| crystal | symmetry | theory | permittivity at 633 nm (ε1) | permittivity at 633 nm (ε2) |
|---|---|---|---|---|
| CaPt₂Al₃ | P6/mmm | DFT (r2SCAN) | -14 | 9.8 |
| Ba₂NiC₂ | P-3m1 | DFT (r2SCAN) | 6.7 | 6.8 |
| CaCu₃Al₅ | Cmcm | DFT (r2SCAN) | -3.8 | 26 |
| ZrZnGe | I4/mmm | DFT (r2SCAN) | 4.9 | 17 |
| FeRhAu | Cmcm | DFT (r2SCAN) | -5.1 | 24 |
| TaVMo₂ | P4/mmm | DFT (r2SCAN) | 0.23 | 22 |
| W2Rh5Pt | Amm2 | DFT (r2SCAN) | 18 | 45 |
| BiNi₂Te₂ | R-3m | r2SCAN+rVV10 | -4.0 | 14 |